When NaCrTiS4 (Cm) (at 2.5 GPa) is calculated with r2SCAN, the lowest optical phonon frequency at Γ (imaginary shown as negative) is 40.71 cm-1. When La4YSe5 (I4/m) is calculated with r²SCAN+rVV10, the 450 nm reflectance is 15 %, the 550 nm reflectance is 28 %, the 633 nm reflectance is 44 % and the 650 nm reflectance is 51 %. When Li2Nb4O11 (C2/c) is calculated with r2SCAN, the r²SCAN energy gap without spin-orbit interaction is 3.14 eV. When CuMn2O4 (Imma) is calculated with r²SCAN+U, the E_f is -1.65 eV/atom. When electrons in La2OS2 (P21/c) is calculated with HSE06 + spin-orbit coupling, the thermoelectric power (TEP) at 600 K with doping of 1e+18 per cubic centimetre is -729 uV/K, the thermoelectric power (TEP) at 600 K with doping of 1e+19 per cubic centimetre is -531 uV/K, the thermoelectric power (TEP) at 600 K with doping of 1e+20 per cubic centimetre is -334 uV/K and the thermoelectric power (TEP) at 600 K with doping of 1e+21 per cubic centimetre is -146 uV/K. We ran r2SCAN on YAl3O6 (C2/c) and found that its m* of holes at 37° from the c-axis is 1.6 mₑ, its effective mass of holes in the b direction is 5.2 mₑ and its hole effective mass at 37° from the normal to the bc plane is 6.9 mₑ. When Au2Cu3In (P-6m2) is calculated with PBEsol, the electronic density of states near the Fermi level (within about 0.2 eV) is 0.283 states/eV per atom, the polarization-averaged intraband plasma energy is 7.059 eV, the intraband plasma energy for polarisation parallel to the basal plane is 7.006 eV, the Drude plasma energy ħω_p along the c axis is 7.163 eV, the (ρλ)_avg over directions is 10.35 10⁻¹⁶ Ω m² and the resistivity–mean free path product in the basal plane is 10.06 10⁻¹⁶ Ω m². When Ce2PuO6 (P-3m1) is calculated with r2SCAN, the absolute local spin moment on Pu including SOC is 3.44 μB and the total spin mag. moment incl. SO coupling is 3.85 μB per formula unit.